## NiAgCu2In2 (P3m1, trigonal)
optPBE-vdW results
density of states within about 0.2 eV of the Fermi level: 0.300 states/eV per atom

## CoRh (Pnma, orthorhombic)
r2SCAN results
density of states within about 0.2 eV of the Fermi level: 0.748 states/eV per atom
spin polarisation near the Fermi level: -57.07 %
largest spin moment on one atom: 2.131 μB

## Hf2CrMn (Fm-3m, cubic)
r2SCAN+SOC results
density of states within about 0.2 eV of the Fermi level: 0.648 states/eV per atom
largest spin moment on one atom: 2.698 μB
largest orbital moment on one atom, in size: 0.092 μB

## ordered Ga0.25In0.5Al0.25N (I4/mmm, tetragonal)
r2SCAN results
density of states within about 0.2 eV of the Fermi level: 0.059 states/eV per atom

## Mn2CoSn (F-43m, cubic), at 15 GPa
PBEsol results
density of states within about 0.2 eV of the Fermi level: 0.965 states/eV per atom
mean Fermi velocity: 1.061 10⁵ m/s
spin polarisation near the Fermi level: 95.23 %
largest spin moment on one atom: 2.632 μB

## TaRhPt2 (P4/mmm, tetragonal)
HSE06 results
density of states within about 0.2 eV of the Fermi level: 0.140 states/eV per atom

## Heusler MnCo2Si
HSE06 results
density of states within about 0.2 eV of the Fermi level: 0.203 states/eV per atom
spin polarisation near the Fermi level: 66.61 %
largest spin moment on one atom: 3.433 μB
observed: ordered moment = 3.6 μB (L21, for Mn)

## MgNi3 (P63/mmc, hexagonal)
r2SCAN results
density of states within about 0.2 eV of the Fermi level: 0.686 states/eV per atom
spin polarisation near the Fermi level: -61.01 %
largest spin moment on one atom: 0.549 μB

## IrCo2AgAl4 (R-3m, rhombohedral), on the lattice of IrCo2NiAl4
HSE06 results
density of states within about 0.2 eV of the Fermi level: 0.482 states/eV per atom

## VNi2Ga (Fm-3m)
PBEsol results
density of states within about 0.2 eV of the Fermi level: 0.908 states/eV per atom
mean Fermi velocity: 2.276 10⁵ m/s

## Fe3PtPd2Ni2 (Amm2, orthorhombic)
r2SCAN results
density of states within about 0.2 eV of the Fermi level: 0.597 states/eV per atom
spin polarisation near the Fermi level: -55.99 %
largest spin moment on one atom: 3.250 μB

## BaTi2N3 (Immm), on the lattice of CaTi2N3
PBEsol results
density of states within about 0.2 eV of the Fermi level: 0.272 states/eV per atom
Drude plasma energy (mean over directions): 3.303 eV
resistivity times mean free path, ρλ (mean over directions): 19.90 10⁻¹⁶ Ω m²

## Ge2SiC (P-4m2, tetragonal)
r2SCAN results
density of states within about 0.2 eV of the Fermi level: 0.040 states/eV per atom

## La2Sc4As2S (Cm, monoclinic), -2.4% biaxial strain in the (001) plane, other dimensions held
r2SCAN results
remark: doubtful: the average over energy may be far from the value at the Fermi level itself, and can even change the other way
density of states within about 0.2 eV of the Fermi level: 0.811 states/eV per atom

## TaMo8 (I4/mmm)
PBEsol results
density of states within about 0.2 eV of the Fermi level: 0.519 states/eV per atom
shear modulus (Hill average): 129.3 GPa
Young's modulus (Hill average): 335.2 GPa
elastic constant C11: 491.0 GPa
elastic constant C12: 165.1 GPa
elastic constant C13: 164.3 GPa

## LaRu2Ga (Cmcm)
OFR2 results
density of states within about 0.2 eV of the Fermi level: 0.780 states/eV per atom